Simulation summary

Q: What does r2SCAN+U with independent particles and HSE06's gap, at 589 nm give for sodium magnesium iron fluoride (NaMgFeF6) [P-31c, no. 163] (gap: HSE06, wavelength: 589, thickness: 500)?
A: The refractive index n (λ = 589 nm) is 1.48 and the birefringence Δn at 589 nm is 0.012.